Computed values

Al0.76Mg0.24O1.38 glass | r2SCAN+rVV10 (remark: a learned potential made the glass; this method failed its lab check; its conductivities tend to be low) | thermal conductivity at 600 K from Allen-Feldman theory 1.82 W/(m·K)
Ti2Mo2C3 [C2/m], +1.5% biaxial strain parallel to (001) | DFT (r2SCAN) | theoretical energy band gap 0.00 eV
Ti6C5F [C2/m] | DFT (r2SCAN) | mean imaginary part of the interband dielectric function from 800 to 2500 nm 17
Ce(001) on LiYF4(101) (scheelite structure) | r2SCAN+rVV10 with HSE06 band edges | electron Schottky barrier 2.62 eV
Tl3Mn2PuSe6 [C2/m] | r2SCAN+rVV10 | Mn–Se nearest-neighbor distance 2.63 Å | Pu–Se nearest-neighbor distance 2.82 Å | Tl–Se nearest-neighbor distance 3.19 Å
YAuSi [Immm] | DFT (r2SCAN) | imaginary part of the interband dielectric function at 0.5 eV 33 | imaginary part of the interband dielectric function at 0.75 eV 25 | imaginary part of the interband dielectric function at 1 eV 23 | imaginary part of the interband dielectric function at 1.25 eV 23 | imaginary part of the interband dielectric function at 1.5 eV 22 | imaginary part of the interband dielectric function at 2 eV 19
Sr4V2O9 [P-3c1], negative charge carriers (e⁻) | HSE06+SOC (remark: The electrons are so heavy that they may hop rather than move in bands, which the calculation assumes) | Seebeck coefficient α for a doping density of 1e+18/cm³ at 300 K -776 uV/K | Seebeck coefficient α for a doping density of 1e+19/cm³ at 300 K -578 uV/K | Seebeck coefficient α for a doping density of 1e+20/cm³ at 300 K -379 uV/K | Seebeck coefficient α for a doping density of 1e+21/cm³ at 300 K -179 uV/K
Ca2RhSi2 [C2/m] | DFT (r2SCAN) | rhodium 4d occupation number per atom 8.5 | band center ε_4d − EF of occupied Rh states -2.90 eV | silicon 3p occupation number per atom 3.4 | band center ε_3p − EF of occupied Si states -2.53 eV
Ti5TaAl2 [Pbam] | DFT (r2SCAN) | Ti–Al nearest-neighbor distance 2.85 Å | Ti–Ta nearest-neighbor distance 2.85 Å | shortest Ti–Ti distance 2.86 Å
ScInPbCl6 [P312], +1.5% [0001] uniaxial strain | LAK | theoretical energy band gap 3.60 eV
ZrIr3B2 [P6/mmm] | DFT (r2SCAN) | N(EF) including spin-orbit coupling 0.39 per eV per atom | cohesive energy Ec including the spin-orbit interaction 6.81 eV per atom
Pt3Ca/a-SiO2 stack | DFT (r2SCAN) (remark: a learned potential made the glass) | effective workfunction Φ_eff 3.467 eV | Φm,vac (separated metal slab) 2.740 eV | rigid work of separation 1.225 J/m^2
HfCoCuSn [F-43m], (111) surface | DFT (r2SCAN) | surface energy σ 1.56 J/m^2
AuIn2SbTe2 [I-4m2], using the AgIn2SbTe2 cell parameters | PET-OMAD-S (machine-learned potential) | lowest optical phonon frequency at Γ (imaginary shown as negative) 20.60 cm^-1
GaAlP2 [P3m1] | hybrid DFT (HSE06) | me* 0.32 mₑ
BeCu2SnTe4 [I-4] | DFT (r2SCAN) | unit cell dimension a 6.022 Å | lattice parameter c 11.94 Å | density ρ 5.869 g/cm³ | mean NN distance 2.538 Å | average distance from Cu to its 4 nearest neighbors 2.579 Å